Computed values

* BaTeF6 (space group C2/m): HSE (remark: doubtful) lowest q = 0 optical phonon frequency ν_opt (minus sign if imaginary) -73.94 cm^-1
* BaAu3Ga2 (space group P6/mmm), on the lattice of BaPd3Ga2: MACE-MPA-0 (machine-learned potential) lowest q = 0 optical phonon frequency ν_opt (minus sign if imaginary) 39.35 cm^-1
* B2PAs (space group P-4m2): MACE-MPA-0 (machine-learned potential) lowest q = 0 optical phonon frequency ν_opt (minus sign if imaginary) 216.0 cm^-1
* BeCu2SnTe4 (space group I-42m, tetragonal): PET-OMAD-S (machine-learned potential) lowest q = 0 optical phonon frequency ν_opt (minus sign if imaginary) 54.97 cm^-1
* B2Al2P3Sb (space group R3m, rhombohedral): GGA-PBEsol lowest q = 0 optical phonon frequency ν_opt (minus sign if imaginary) 19.74 cm^-1
* MgHg2Zn3S6 (space group P3m1, trigonal), external pressure of 0.5 GPa: r²SCAN lowest q = 0 optical phonon frequency ν_opt (minus sign if imaginary) 20.01 cm^-1
* Sr2Se3 (space group I41md, tetragonal), external pressure of 4 GPa: HSE lowest q = 0 optical phonon frequency ν_opt (minus sign if imaginary) 28.34 cm^-1
* CuGa3P2Se2 (space group P-4m2, tetragonal): WC lowest q = 0 optical phonon frequency ν_opt (minus sign if imaginary) 53.03 cm^-1
* Pb2CoZnO2Se2 (space group P3m1, trigonal): SevenNet-0 (machine-learned potential) (remark: not the ground state) lowest q = 0 optical phonon frequency ν_opt (minus sign if imaginary) 26.45 cm^-1
* CsNaTe (space group P-6m2, hexagonal): PET-OMAD-S (machine-learned potential) lowest q = 0 optical phonon frequency ν_opt (minus sign if imaginary) 44.27 cm^-1
* scandia (space group P63/mmc, hexagonal): MACE-MPA-0 (machine-learned potential) lowest q = 0 optical phonon frequency ν_opt (minus sign if imaginary) 97.48 cm^-1
* hafnium silicon selenide (space group P4/nmm, tetragonal), +2% biaxial strain parallel to (100), zero out-of-plane strain: GGA-PBEsol lowest q = 0 optical phonon frequency ν_opt (minus sign if imaginary) 89.45 cm^-1